Calculated properties

[r2SCAN0] terbium iron garnet (Tb3Fe5O12): energy of formation = -2.80 eV/atom
[HSE06 hybrid DFT] Fe3Rh (space group Fm-3m) (remark: doubtful: it includes the strain energy of another functional's geometry): energy of formation = -0.26 eV/atom
[WC] Mg3ZnIn2 (space group P4/mmm) (remark: doubtful: it includes the strain energy of another functional's geometry): energy of formation = -0.09 eV/atom
[r2SCAN meta-GGA] La2MgPt3Al4 (space group #115): energy of formation = -0.98 eV/atom
[r2SCAN meta-GGA] α-barium dichromate: energy of formation = -2.22 eV/atom
[r2SCAN+rVV10] KCeGaS4 (space group #11): energy of formation = -1.52 eV/atom
[OFR2] Ca3Ag4In2 (space group #12) (remark: doubtful: it includes the strain energy of another functional's geometry): energy of formation = -0.33 eV/atom
[r2SCAN meta-GGA] Ta0.25V0.75 (space group #229), random substitutional alloy: energy of formation = 0.04 eV/atom
[r2SCAN meta-GGA] Th5GeS4 (space group #71): energy of formation = -1.82 eV/atom
[r2SCAN meta-GGA] K2ZnPb (space group #63): energy of formation = -0.22 eV/atom
[MS-B86bl] Hf3Mn2Pd (space group #123) (remark: doubtful: it includes the strain energy of another functional's geometry): energy of formation = -0.42 eV/atom
[r2SCAN+U] Sc2GaTiO5 (space group #8): energy of formation = -3.25 eV/atom
[revPBE] Mg10Si3O14(OH)4 (space group #34): energy of formation = -2.31 eV/atom; vs observed: Mg10Si3O14(OH)4 (superhydrous B, Pnnm): formation enthalpy -9328 kJ/mol (298 K, drop-solution calorimetry)
[DFT (PBEsol)] MoPt4 (space group #87): energy of formation = -0.29 eV/atom
[DFT-LDA] Ca5Cd2 (space group #15) (remark: doubtful: it includes the strain energy of another functional's geometry): energy of formation = -0.19 eV/atom
[r2SCAN meta-GGA] Mn3Fe (space group #47): energy of formation = 0.04 eV/atom
[r2SCAN meta-GGA] Cs5Au3H (space group #140): energy of formation = -0.28 eV/atom
[r2SCAN meta-GGA] TaFe3Ni12 (space group #123): energy of formation = -0.16 eV/atom
[r2SCAN+rVV10] Ta2WSe6 (space group C2/m): energy of formation = -0.77 eV/atom
[r2SCAN+rVV10] Cs2PBr5 (space group I4mm): energy of formation = -1.22 eV/atom
[r2SCAN meta-GGA] LaCe2Y3S6 (space group #12): energy of formation = -2.33 eV/atom
[HSE06 hybrid DFT] KSbO2 (space group #15): energy of formation = -1.54 eV/atom
[r2SCAN+SOC] Ba2Lu2Ag2SeS5 (space group #8) (remark: doubtful: it includes the strain energy of another functional's geometry): energy of formation = -1.83 eV/atom
[r2SCANh] ZnTiMoO6 (space group #146): energy of formation = -2.35 eV/atom
[r2SCAN meta-GGA] SrCu2O2 (space group #141): energy of formation = -1.52 eV/atom
[r2SCAN meta-GGA] TaMnPt6 (space group P4/mmm): energy of formation = -0.70 eV/atom
[r2SCAN+rVV10] NaCe5Te8 (space group #82): energy of formation = -1.69 eV/atom
[PET-OMat-S (machine-learned potential)] stannite Cu2ZnSiTe4: energy of formation = -0.18 eV/atom
[r2SCAN meta-GGA] TaW2ReP4 (space group #5): energy of formation = -0.51 eV/atom
[r2SCAN+D3(BJ)] Sc3AgGa5 (space group #189): energy of formation = -0.62 eV/atom
[HSE06 hybrid DFT] MgCd2SnO4 (space group R3m) (remark: doubtful: it includes the strain energy of another functional's geometry): energy of formation = -1.28 eV/atom
[HSE06 hybrid DFT] Y3BiO4Se2 (space group #38): energy of formation = -2.68 eV/atom